* RbInS2 (No. 140): r²SCAN+rVV10 formation energy -1.2 eV/atom